Calculated properties

- rhombohedral GeSb₂Te₄ (0001)/orthorhombic CaBr₂ (100) interface: r²SCAN+rVV10 work of interfacial separation 0.12 J m-2, closest atomic contact across the interface 3.74 angstrom, potential step due to the interface dipole -0.14 eV
- Fe6Ga (space group R-3m): r2SCAN reflectivity at 450 nm 49 %, reflectivity at 550 nm 53 %, reflectivity at 633 nm 56 %, reflectivity at 650 nm 56 %
- Nb₃HfO₈ (space group R3̄m), under biaxial strain of -2% in the (0001) plane: r2SCAN (remark: doubtful) minimum first-shell distance around Hf 2.166 angstrom, first-shell Hf bond distance (max.) 2.226 angstrom
- RbHBrF (space group Cm): r²SCAN+rVV10 ΔE(VB1–VB2) 0.04 eV
- Bi₄As₂Se₃ (space group P3̄m1), -1% axial strain in the [11̄00] direction: SevenNet-l3i5+D3(BJ) (machine-learned potential) wavenumber of the lowest-lying optical phonon at the Brillouin zone centre (negative if imaginary) 29.27 cm-1
- lithium pyrosilicate (Li₆Si₂O₇) (space group P4̄2₁m): r2SCAN static dielectric constant κ 7.6
- Ni₂La₃B₂N₃ (space group I4/mmm): r2SCAN intraband plasma frequency Ωp 4.2 eV, rms Fermi velocity 0.53 ×10⁶ m/s, logarithmic average phonon frequency ω_log 27 meV, ħω̄_2 37 meV, λ⟨ω²⟩ 650 meV², λ-weighted median phonon energy 24 meV
- Ca₂MgNBi (space group P4/mmm), in the unit cell of Ca₂MgNSb: r2SCAN wavenumber of the lowest-lying optical phonon at the Brillouin zone centre (negative if imaginary) 84.58 cm-1